Calculated properties

Compound & Symmetry & Case & measured & Theory & Result \\
\hline
InAl$_{2}$NAs$_{2}$ & I-4m2 & - & - & DFT-PBEsol & lowest optical phonon frequency at Γ (imaginary shown as negative) 53.34 cm-1; mean linear expansion coefficient α at 300 K 5.314 ×10⁻⁶ K⁻¹; mean Gruneisen parameter ⟨γ⟩ (300 K) 0.686; isobaric heat capacity at 300 K 131.22 J/(mol K); entropy at 298.15 K 166.14 J/(mol K) \\
chalcopyrite CdGeAs$_{2}$ & I-42d & - & heat capacity = 96 J/(mol K), standard entropy = 153 J/(mol K) (298 K, integrated from measured Cp, low-temperature calorimetry) & DFT-PBEsol & lowest optical phonon frequency at Γ (imaginary shown as negative) 42.46 cm-1; mean linear expansion coefficient α at 300 K 5.337 ×10⁻⁶ K⁻¹; mean Gruneisen parameter ⟨γ⟩ (300 K) 0.622; isobaric heat capacity at 300 K 94.56 J/(mol K); entropy at 298.15 K 150.40 J/(mol K) \\
MgVFe$_{4}$Si$_{2}$ & P4/mmm & - & - & PBEsol, quasi-harmonic to first order, at constant pressure, with the electrons' part, if any & molar heat capacity C$_{p}$ at 300 K using the PBEsol functional 176.8 J/(mol K) \\
KSr$_{3}$SbO$_{6}$ & R-3c & element: Sb & - & a learned potential, harmonic, on a structure that the potential relaxed and DFT didn't & ω$_{upper}$/ω$_{lower}$ of the lowest phonon gap (MLIP, 1 if none) 1.09; ZPE (MLIP) 54.6 meV per atom; vibrational contribution to the entropy at T = 298 K (ML potential) 256 J/(mol K); Sb-projected average phonon frequency ⟨ω⟩ (ML potential) 243 cm-1; one-dimensional root-mean-square displacement of antimony at 298 K (MLIP) 0.059 Å \\
Cs2RbAlF6 & Fm-3m & - & - & PBEsol, harmonic & ω$_{upper}$/ω$_{lower}$ for the first phonon band gap (PBEsol, 1 if none) 1.05; zero-point vibrational energy calculated with PBEsol 40.9 meV per atom; S$_{vib}$ (298 K, PBEsol) 341 J/(mol K) \\
As1 Bi1 Ca4 I2 & R3̄m & - & - & a learned potential, harmonic, at constant volume, on a structure that the potential relaxed and DFT didn't & harmonic vibrational heat capacity at T = 298 K using a machine-learning force field (MLFF) 192.8 J/(mol K) \\
CsInSe$_{2}$ & I4/mcm & - & - & DFT-PBEsol & isobaric heat capacity at 300 K 100.04 J/(mol K); entropy at 298.15 K 184.76 J/(mol K); mean long-wavelength refractive index 2.368 \\
CuAu-type In$_{0.5}$Ga$_{0.5}$P & - & - & - & DFT-PBEsol & lowest optical phonon frequency at Γ (imaginary shown as negative) 78.23 cm-1; mean linear expansion coefficient α at 300 K 4.742 ×10⁻⁶ K⁻¹; mean Gruneisen parameter ⟨γ⟩ (300 K) 0.648; isobaric heat capacity at 300 K 44.68 J/(mol K); entropy at 298.15 K 59.02 J/(mol K) \\
ordered InSb$_{0.5}$As$_{0.5}$ & P-4m2 & - & - & DFT-PBEsol & mean linear expansion coefficient α at 300 K 5.322 ×10⁻⁶ K⁻¹; mean Gruneisen parameter ⟨γ⟩ (300 K) 0.606; isobaric heat capacity at 300 K 48.16 J/(mol K); entropy at 298.15 K 84.02 J/(mol K) \\
defect chalcopyrite CdAl$_{2}$Se$_{4}$ & - & - & - & PET-OMAD-S (machine-learned potential) & mean linear expansion coefficient α at 300 K 8.148 ×10⁻⁶ K⁻¹; mean Gruneisen parameter ⟨γ⟩ (300 K) 0.578; isobaric heat capacity at 300 K 161.35 J/(mol K); entropy at 298.15 K 245.14 J/(mol K) \\
LiAgBr$_{2}$ & P4/mmm & temperature: 300 & - & self-consistent phonons (a learned potential corrected by r²SCAN, on DFT's structure as the potential relaxed it when warm) & SCPH vibrational entropy S$_{vib}$ at 300 K (r2SCAN-corrected potential) 182.0 J/(mol K); dynamical stabilization temperature (SCPH, r2SCAN-corrected potential) 0.0 K \\
Be$_{2}$As$_{2}$O$_{7}$ & Pm & - & - & PBEsol, harmonic, at constant volume & constant-volume heat capacity at 298 K (PBEsol, harmonic approximation) 175 J/(mol K) \\